[r2SCAN meta-GGA] Au2AgZr (Pmmn): unscreened Drude ħω_p = 4.54 eV, minimum unscreened plasma energy over polarizations = 3.83 eV, first (lowest) plasmon energy = 11.37 eV, quasi-static Q_LSPR (−ε1/ε2) at 633 nm = 0.06, percentage of solar radiation absorbed by an opaque slab = 42 %, light transmittance τv of a 10 nm layer = 26 %
[r2SCAN meta-GGA] AuPdSb (I4mm): unscreened Drude ħω_p = 6.74 eV, minimum unscreened plasma energy over polarizations = 5.98 eV, first (lowest) plasmon energy = 15.32 eV, quasi-static Q_LSPR (−ε1/ε2) at 633 nm = 0.13, percentage of solar radiation absorbed by an opaque slab = 34 %, light transmittance τv of a 10 nm layer = 21 %
[r²SCAN+rVV10] AuGe3Te4 (Imm2): unscreened Drude ħω_p = 4.63 eV, minimum unscreened plasma energy over polarizations = 3.43 eV, first (lowest) plasmon energy = 16.91 eV, quasi-static Q_LSPR (−ε1/ε2) at 633 nm = 0.64, percentage of solar radiation absorbed by an opaque slab = 26 %, light transmittance τv of a 10 nm layer = 11 %
[r2SCAN meta-GGA] IrNi6Mo2 (Fmmm): unscreened Drude ħω_p = 4.85 eV, minimum unscreened plasma energy over polarizations = 4.31 eV, first (lowest) plasmon energy = 12.70 eV, quasi-static Q_LSPR (−ε1/ε2) at 633 nm = 0.15, percentage of solar radiation absorbed by an opaque slab = 30 %, light transmittance τv of a 10 nm layer = 12 %
[r2SCAN meta-GGA] Sn2MgSc (I4/mmm): unscreened Drude ħω_p = 5.31 eV, minimum unscreened plasma energy over polarizations = 4.76 eV, first (lowest) plasmon energy = 13.68 eV, quasi-static Q_LSPR (−ε1/ε2) at 633 nm = 0.11, percentage of solar radiation absorbed by an opaque slab = 35 %, light transmittance τv of a 10 nm layer = 15 %
[r2SCAN meta-GGA] CuZrSc2 (P4/mmm): unscreened Drude ħω_p = 3.79 eV, minimum unscreened plasma energy over polarizations = 3.23 eV, first (lowest) plasmon energy = 13.93 eV, quasi-static Q_LSPR (−ε1/ε2) at 633 nm = 0.16, percentage of solar radiation absorbed by an opaque slab = 40 %, light transmittance τv of a 10 nm layer = 27 %
[r2SCAN meta-GGA] Mo2Hf2C3 (C2/m): unscreened Drude ħω_p = 4.24 eV, minimum unscreened plasma energy over polarizations = 3.27 eV, first (lowest) plasmon energy = 22.72 eV, percentage of solar radiation absorbed by an opaque slab = 48 %, light transmittance τv of a 10 nm layer = 22 %, spectral width of the hyperbolic regime = 0.00 eV
[r2SCAN meta-GGA] Ga2PtLa5 (Pbam): unscreened Drude ħω_p = 2.06 eV, minimum unscreened plasma energy over polarizations = 1.81 eV, first (lowest) plasmon energy = 11.93 eV, quasi-static Q_LSPR (−ε1/ε2) at 633 nm = 0.30, percentage of solar radiation absorbed by an opaque slab = 39 %, light transmittance τv of a 10 nm layer = 27 %
[r2SCAN meta-GGA] Au5Sb (Cmmm): unscreened Drude ħω_p = 6.13 eV, minimum unscreened plasma energy over polarizations = 5.56 eV, quasi-static Q_LSPR (−ε1/ε2) at 633 nm = 0.77, percentage of solar radiation absorbed by an opaque slab = 28 %, light transmittance τv of a 10 nm layer = 23 %, spectral width of the hyperbolic regime = 0.00 eV
[r2SCAN meta-GGA] beta-AlLuB4: unscreened Drude ħω_p = 4.43 eV, minimum unscreened plasma energy over polarizations = 3.19 eV, first (lowest) plasmon energy = 20.24 eV, quasi-static Q_LSPR (−ε1/ε2) at 633 nm = 0.01, percentage of solar radiation absorbed by an opaque slab = 46 %
[r2SCAN meta-GGA] Ag4In2Ga (P3m1): unscreened Drude ħω_p = 7.28 eV, minimum unscreened plasma energy over polarizations = 7.03 eV, first (lowest) plasmon energy = 10.20 eV, quasi-static Q_LSPR (−ε1/ε2) at 633 nm = 1.3, percentage of solar radiation absorbed by an opaque slab = 18 %, light transmittance τv of a 10 nm layer = 22 %
[r2SCAN meta-GGA] BiTi2S (R3m): unscreened Drude ħω_p = 3.78 eV, first (lowest) plasmon energy = 18.89 eV, quasi-static Q_LSPR (−ε1/ε2) at 633 nm = 0.16, percentage of solar radiation absorbed by an opaque slab = 43 %, light transmittance τv of a 10 nm layer = 25 %, spectral width of the hyperbolic regime = 0.00 eV
[r2SCAN meta-GGA] GaCuCa (Imm2): unscreened Drude ħω_p = 4.13 eV, minimum unscreened plasma energy over polarizations = 3.05 eV, first (lowest) plasmon energy = 12.64 eV, quasi-static Q_LSPR (−ε1/ε2) at 633 nm = 0.36, percentage of solar radiation absorbed by an opaque slab = 38 %, light transmittance τv of a 10 nm layer = 25 %
[r2SCAN meta-GGA] Rh3Se2 (C2/c): unscreened Drude ħω_p = 2.52 eV, minimum unscreened plasma energy over polarizations = 2.29 eV, first (lowest) plasmon energy = 21.53 eV, percentage of solar radiation absorbed by an opaque slab = 41 %, light transmittance τv of a 10 nm layer = 17 %, spectral width of the hyperbolic regime = 0.00 eV
[r2SCAN meta-GGA] IrPd4Zn5 (P4/mmm): unscreened Drude ħω_p = 5.75 eV, minimum unscreened plasma energy over polarizations = 4.67 eV, quasi-static Q_LSPR (−ε1/ε2) at 633 nm = 0.50, percentage of solar radiation absorbed by an opaque slab = 36 %, light transmittance τv of a 10 nm layer = 35 %, spectral width of the hyperbolic regime = 0.00 eV
[r2SCAN meta-GGA] Zn2Au9Sr (I41/amd): unscreened Drude ħω_p = 4.63 eV, minimum unscreened plasma energy over polarizations = 4.38 eV, quasi-static Q_LSPR (−ε1/ε2) at 633 nm = 2.3, percentage of solar radiation absorbed by an opaque slab = 22 %, light transmittance τv of a 10 nm layer = 45 %, spectral width of the hyperbolic regime = 0.00 eV